1. Nb-Mn-Fe-Al compound NbMnFeAl in F4̄3m, #216, vanadium replacing niobium, site fraction 1/8: GGA-PBEsol N(E) within ~0.4 eV of E_F 0.907 states/eV per atom, spin polarization around the Fermi energy -52.90 %, total spin moment per cell 7.727 μ_B, highest spin moment of any atom 0.861 μ_B
2. BiAsTe3 in R-3m, random alloy: r2SCAN+rVV10 mean atomic volume 32.3 Å3/atom
3. C₁₁H₁₁Br₂N₂Sb in P2₁/m, #11, 121Sb Mössbauer effect: r2SCAN+rVV10 δ(Sb) relative to InSb -5.22 mm/s, Mössbauer quadrupole coupling of antimony 30.30 mm/s, EFG tensor eigenvalue V_zz for Sb -69.1 ×10²¹ V/m², EFG asymmetry parameter η at the Sb site 0.03
4. beryllium magnesium zinc telluride (BeMgZn₂Te₄) in P4̄2m, #111: PBEsol+U+D3(BJ)-ATM m_e* 0.17 mₑ
5. CuBe₆BSe₈ in P4̄2m, #111, temperature: 300: Boltzmann equation in PET-MAD, on a structure that the potential relaxed and DFT didn't orientationally averaged κ_ph at room temperature from the BTE with MLIP force constants 23.67 W/m-K, maximum directional lattice thermal conductivity κ_lat at room temperature (BTE with MLIP force constants) 25.19 W/m-K, phonon thermal conductivity κ_ph in the direction where it is lowest, from the Boltzmann equation with an ML potential at room temperature 20.61 W/m-K, ratio of maximum to minimum directional lattice thermal conductivity at room temperature from the Boltzmann transport equation with a machine learning interatomic potential 1.22, κ_L,avg (300 K, isotopically pure, BTE, MLIP) 27.02 W/m-K, mean ratio of phonon linewidth to phonon frequency at room temperature from the Boltzmann equation with MLIP force constants 0.49 %
6. zirconium titanium gallium nitride (Zr₂Ti₄Ga₃N₃) in C2/c, #15: r²SCAN D(E_F) 0.37 per eV per atom
7. Hf₀.₇₄₁Ti₀.₂₅₉Se₂ in P3̄m1, #164, disordered solid solution: r2SCAN+rVV10 mean separation between nearest-neighbor hafnium and selenium atoms 2.66 Å, mean separation between nearest-neighbor titanium and selenium atoms 2.58 Å
8. indium bismuth telluride (InBiTe₂) in R3m, #160: SevenNet-0 (machine-learned potential) (remark: without LO-TO splitting) highest-frequency Γ mode without LO–TO splitting 111 cm⁻¹
9. MgInMoO4 in Imma: HSE06 largest sphere-integrated Mo moment magnitude 1.72 μ_B
10. CaMnGeO4 in Pnma: r2SCAN+U net magnetization 0.00 Bohr magnetons per atom
11. glassy SiLaON (34 at.% Si, 7 at.% La, 20.1 at.% O and 38.9 at.% N): r²SCAN (remark: a learned potential made the glass) ε(0) 10.987
12. Bi₅O₂S₅ in C2/m, #12: r²SCAN mean Bi Bader volume 22.4 Å3, mean O Bader volume 15.4 Å3, mean S Bader volume 26.6 Å3
13. silver metagermanate (Ag₂GeO₃) in Cmc2₁, #36: r2SCAN shifted to the HSE06 gap computed absorption threshold measured from the band-gap energy 0.52 eV, lowest photon energy with direct absorption coefficient α_dir ≥ 10 μm⁻¹ 3.09 eV, α_direct at λ = 589 nm 5.6 per μm, ideal PCE at 0.5 μm absorber thickness (direct transitions only) 18.9 %
14. HeSc₁₈Si₅₄ in Pm, #6, without spin polarization: r²SCAN mean atomic volume 16.6 Å3/atom
15. radium europium uranium oxide (Ra₂EuUO₆) in P2₁/c, #14: r²SCAN 5f-projected electron count per U site in the occupied bands 2.3, 2p-projected electron count per O site in the occupied bands 4.9, E_F-referenced center of mass of the occupied O 2p partial DOS -3.63 eV
16. Ba₆RhSe₂I₃ in C2/m, #12: r2SCAN+rVV10 energy above the convex hull 8 meV/atom, crystal binding energy relative to isolated atoms 4.08 eV/atom, theoretical density 5.14 g/cm3, formation energy E_f calculated with spin–orbit coupling (SOC) -1.660 eV/atom